First-principles data

Within r2SCAN shifted to the HSE06 gap, stannite-type InZn2CuSe4 is found to have a refractive index at long wavelengths of 2.67, an electronic permittivity of 7.12, a refractive index at 589 nm of 2.90, a birefringence at long wavelengths of 0.042, a birefringence at 589 nm of 0.040 and an onset of direct absorption at 1 per μm of 1.47 eV.

Within DFT-LDA, AuNbTi (P4/nmm) (at 16 GPa) is found to have a volume of 15.2 Å³/atom.

Within r2SCAN+rVV10, PaPO4F2 (Pmmn) is found to have a hole mass (along a) of 4.1 m_e, a hole mass (along b) of 7.1 m_e and a hole mass (along c) of 12 m_e.

Pb(111) on Zr-ended ZrB2(0001) (aluminium diboride structure) was studied in r2SCAN+rVV10, where its work of separation equals 2.59 J/m², its work of adhesion (at most twice the metal's surface energy) equals 0.93 J/m², its contact angle equals 0 degrees and its spacing equals 2.61 Å.

Within r2SCAN+rVV10, NpPb2Tl3Te6 (C2/m) is found to have an energy above hull of 55 meV/atom, a cohesive energy of 3.32 eV/atom, a density of 8.11 g/cm³ and a formation energy with spin-orbit coupling of -0.496 eV/atom.

Within r2SCAN+rVV10, ScIrS3 (P-1) is found to have a volume of 19.0 Å³/atom.

Within r²SCAN, AgRh5Ca2B2 (P4/mbm) is found to have a reflectance (450 nm) of 47 %, a reflectance (550 nm) of 58 %, a reflectance (633 nm) of 54 % and a reflectance (650 nm) of 53 %.

Within DFT (HSE06), Cr4FeLiS8 (P-1) (start: HSE06) is found to have a band gap of the HSE06 run from which G0W0 starts of 0.73 eV.

Mg2RuO4 (P4122) (double counting: following, bands: r2scan, kelvin: 600) was studied in r2SCAN+DMFT at 600 K, paramagnetic, where its paramagnet's largest lasting local moment along one axis by DMFT equals 1.72 μB and its largest instantaneous local moment along one axis by DMFT equals 2.06 μB.

Ni14FeMn (P4/mmm) was studied in r²SCAN, where its nearest neighbours (Ni–Ni) equals 2.45 Å, its nearest neighbours (Fe–Ni) equals 2.48 Å and its nearest neighbours (Mn–Ni) equals 2.48 Å.

A B_{Be} center in CdBeSe2 (I-42d) (1 in 8) was studied in DFT-LDA, where its computed widest gap near the Fermi level equals 1.397 eV and its computed gap between filled and empty levels equals 0.000 eV.

Within r2SCAN+rVV10, AuAgY2S4 (P-6m2) is found to have an electron mass (in the ab plane) of 0.92 m_e and an electron mass (along c) of 0.44 m_e.

Within r2SCAN+rVV10, Cu2BiKCl6 (R-3) is found to have an electron mass (in the ab plane) of 0.63 m_e and an electron mass (along c) of 3.7 m_e.

palmierite-type V2Ba3O8 was studied in r2SCAN with HSE06 band edges (remark: only lower bounds), where its n type limit below conduction band equals -0.10 eV.

Within HSE, electrons trapped by the film itself in amorphous O62.5Al25Si12.5 (mean over sites) (remark: this method failed its lab check; a learned potential made the glass; HSE06 spreads holes too much in silica) is found to have a transition level above valence band (-1/-2) of 4.89 eV, a transition level below conduction band (-1/-2) of 0.85 eV, a transition level above valence band (0/-2) of 5.30 eV and a transition level below conduction band (0/-2) of 0.44 eV.

Within r²SCAN, Nb5VMo6 (Immm) is found to have a permittivity at 633 nm (ε1) of -2.3 and a permittivity at 633 nm (ε2) of 22.

the full-Heusler AlMnCo2(111) surface (outermost layer Mn, subsurface Co) was studied in r²SCAN, where its work function equals 3.84 eV.

Within r²SCAN, AlZnPdRh (P4mm) is found to have an interband ε2 (0.5 eV) of 37, an interband ε2 (0.75 eV) of 29, an interband ε2 (1 eV) of 24, an interband ε2 (1.25 eV) of 17, an interband ε2 (1.5 eV) of 17 and an interband ε2 (2 eV) of 13.

Within AM05, Li4HF3 (Pm-3m) is found to have a lowest optical phonon at the zone centre (negative if imaginary) of 236.1 cm⁻¹, a mean electronic relative permittivity of 2.345, a long-wavelength refractive index (mean over directions) of 1.531 and a birefringence (extraordinary less ordinary index) of 0.000.

Within PBEsol+DMFT, Al2Mo5 (R-3m) (on the lattice of Fe5Al2) is found to have a largest lasting moment of a d shell in the paramagnet of 0.081 μB, a largest instantaneous moment of a d shell of 1.701 μB and a mass enhancement of the quasiparticles of 1.081.

Within r²SCAN, Ni4CoHf (F-43m) is found to have a net magnetic moment of 0.43 μB/atom.

Within r²SCAN, Ca2BiRhO6 (P21/c) is found to have a r2SCAN gap without the coupling of 0.52 eV.

Within r²SCAN, ScPdZn2 (Fm-3m) is found to have a nearest neighbours (Pd–Zn) of 2.72 Å and a nearest neighbours (Sc–Zn) of 2.72 Å.

Al3GaSb4 (P-43m) was studied in r²SCAN, where its volume equals 29.4 Å³/atom.